Calculated properties

crystal	symmetry	theory	result
Sn<sub>2</sub>CdMgO<sub>6</sub>	R3	r2SCAN	volume of the unit cell (hexagonal axes, 30 atoms) 355.4 Å³; volume per atom 11.85 Å³
Pu2HCl3	C2/m	r²SCAN+U	volume of the unit cell (Z = 4) 595.0 Å³
InV<sub>2</sub>N	R3m	SG4	volume of the unit cell (hexagonal axes) 152.8 Å³; number of atoms in the cell 12; volume per atom 12.73 Å³
Ga<sub>2</sub>Ru<sub>2</sub>Y	I4/mmm	r2SCAN	volume of the unit cell (10 atoms) 179.2 Å³; volume per atom 17.92 Å³
SrOs3RhB4	P2	r2SCAN	volume of the unit cell (Z = 2) 231.5 Å³; volume per atom 12.86 Å³
cubic perovskite cesium calcium fluoride	Pm-3m	r2SCAN	volume of the unit cell (5 atoms) 92.15 Å³
Zn<sub>3</sub>BeTe<sub>4</sub>	R3m	r2SCAN	volume of the unit cell (hexagonal axes, 24 atoms) 650.4 Å³
TaLiTeO<sub>6</sub>	Imma	r2SCAN	volume of the unit cell (36 atoms) 534.7 Å³; volume per atom 14.85 Å³